First-principles data

Sr4CaSnS6 (C2/m) | LDA | enthalpy of formation: -2.00 eV atom⁻¹
monoclinic RuRhPt2 (Cm) | r2SCAN | average partial charge on ruthenium by Bader partitioning: 0.36 e | average partial charge on rhodium by Bader partitioning: 0.12 e | average partial charge on platinum by Bader partitioning: -0.24 e
(111)-oriented cubic Rb2LiFeF6 surface (Fm-3m) | r2SCAN | VBM depth below vacuum: 5.64 eV
rhombohedral MgCdZn2Te4 (R3m) | PBEsol | bulk modulus K: 43 GPa
orthorhombic Sc2CrIrO8 (Cmmm) | r2SCAN | atomic volume: 11.1 Å³/atom
rhombohedral Rb2KAu3Sb2 (R-3m) | r2SCAN+rVV10 shifted to the HSE06 gap | computed blueshift of the absorption onset from the bandgap: 0.25 eV | direct optical absorption onset E_onset at 10 μm⁻¹: 2.17 eV | α at 589 nm (direct transitions only): 7.9 per μm | theoretical maximum power conversion efficiency of a 0.5 μm thick solar cell from direct absorption: 22.8 %
tetragonal LiHg2AlSe4 (I-4) | r2SCAN+D3(BJ) | lowest optical-branch frequency at the BZ center (negative for an imaginary mode): 27.02 cm⁻¹ | relative permittivity ε_r (electronic contribution, averaged over directions): 6.892 | direction-averaged n(0): 2.625
Na8CaPd (Cmcm) | r2SCAN | enthalpy of formation: -0.12 eV atom⁻¹
V3Sn(111) (Pm-3n)/C(111) (Fd-3m), coincidence cell 3 | r2SCAN+rVV10 with HSE06 band edges (remark: this method failed a lab check: a barrier's change between two metals on one substrate) | E_c − E_F at the interface: 3.80 eV | E_F − E_v at the interface: 1.50 eV
AlF3(01-12) (R-3c) with a Co(100) (Fm-3m) overlayer | r2SCAN+rVV10 (remark: this method failed a lab check: work of separation) | work of separation: 0.47 J/m²
monoclinic InUCl5 (C2/c) | r2SCAN+U | atomic volume: 35.8 Å³/atom
AlGaN (Al fraction 0.1875)/In0.3125Al0.625Ga0.0625N interface, coherently strained to (0001)-oriented Al0.1875Ga0.8125N | HSE06 + spin-orbit coupling | E_c(In0.3125Al0.625Ga0.0625N) - E_c(Al0.1875Ga0.8125N): -0.549 eV | computed E_g(Al0.1875Ga0.8125N): 3.60 eV | computed E_g(In0.3125Al0.625Ga0.0625N): 2.91 eV
orthorhombic Be2SiO4 (Pmn2_1), temperature: 300 | Boltzmann equation in PET-MAD, on a structure that the potential relaxed and DFT didn't | average lattice thermal conductivity at 300 K from the Boltzmann transport equation with a machine-learned potential: 75.91 W/m-K | lattice thermal conductivity along the most conductive direction at 300 K from the Boltzmann transport equation with a machine-learned potential: 91.93 W/m-K | lattice thermal conductivity along the least conductive direction at 300 K (BTE, machine-learned potential): 59.55 W/m-K | ratio of largest to smallest principal lattice thermal conductivity at 300 K from the phonon Boltzmann equation with a machine-learnt potential: 1.54 | average isotopically pure lattice thermal conductivity at 300 K (BTE, machine-learning potential): 76.75 W/m-K | mean relative phonon linewidth at 300 K (BTE, machine-learning potential): 0.40 %
tetragonal CeIrPtSi2 (P4/nmm) | r2SCAN | g(E_F): 0.44 per eV per atom
monoclinic MgVI4 (P2/m), two-dimensional (2D) nanosheet, 1-layer | MS1 (remark: doubtful: it includes the strain energy of another functional's geometry) | enthalpy of formation: -1.06 eV atom⁻¹
(110)-oriented orthorhombic ScInZnSe3 surface (Cmcm), d_slab = 11.2 Å | HSE06 | surface electron affinity (EA): 3.22 eV
orthorhombic Sr5Bi2Sb2 (Cmce) | r2SCAN+rVV10 | enthalpy of formation: -1.17 eV atom⁻¹
trigonal SnGe12Si3 (P3m1), antimony-for-silicon substitution (Sb_Si) (site 2 of 3), substituted fraction x = 1/9 | r2SCAN | ΔE_sub: 0.79 eV
rhombohedral CO2 (R-3c) | r2SCAN + spin-orbit coupling | SOC-induced valence-band spin splitting: 0.00 meV | VB spin-splitting coefficient α: 0.00 eV Å | conduction-band spin splitting Δ_c: 0.00 meV | conduction band spin splitting parameter α_c: 0.00 eV Å
InGaZnO4 (P2/m), N on O's site next to a vacancy of Zn, an ordered alloy | r2SCAN (remark: the host may rearrange around N_O–v_Zn(0); N_O–v_Zn can rearrange into a lower defect) | metastable transition level ε(0/1−) measured from the VBM: 1.58 eV
orthorhombic Sc6Ru5Ir (Immm) | r2SCAN | product of resistivity and electron mean free path along the least favourable axis: 8.59 ×10⁻¹⁶ Ω m²
orthorhombic Fr3Li2F5 (Fmm2) | r2SCAN | enthalpy of formation: -2.87 eV atom⁻¹
(001)-oriented tetragonal CoSi2 surface (P4/mmm) | r2SCAN | work function φ: 5.61 eV; vs observed: CoSi2 (Fm-3m): work function = 4.4 eV
antiperovskite Fe3SnN | r2SCAN | d ln M/d ln V: 1.22 | bulk modulus: 144 GPa